DFT results

r2SCAN+U predicts that Cr3VP6O24 (space group P1) has a bulk modulus of 63 GPa.
r2SCAN predicts that IrHfSi (space group Pnma) has a bulk modulus of 227 GPa.
MACE-MPA-0 (machine-learned potential) gives strontium zinc oxide (space group R-3m) a bulk modulus of 61 GPa.
PET-OMat-S (machine-learned potential) gives MgLi2Cl4 (space group Cmmm) a bulk modulus of 24 GPa.
r2SCAN predicts that SnB2O4 (space group Ama2) has a bulk modulus of 158 GPa.
r2SCAN predicts that Ga2Pt3Mg (space group P6/mmm) has a bulk modulus of 151 GPa.
r2SCAN predicts that Ru2TaSn (space group I4/mmm) has a bulk modulus of 236 GPa.
r2SCAN predicts that NaLa2Sb3O11 (space group Pn-3) has a bulk modulus of 125 GPa.